Ag2 Mg1 Pd4 Pr2 (C2/m) by a learned potential, quasi-harmonic to first order, at constant pressure, on a structure that the potential relaxed and DFT didn't => heat capacity at constant pressure at 300 K by a learned potential 223.2 J/(mol K)
Mo1 O4 Zn1 (Fd-3m) by a learned potential, quasi-harmonic to first order, at constant pressure, on a structure that the potential relaxed and DFT didn't => heat capacity at constant pressure at 300 K by a learned potential 113.4 J/(mol K)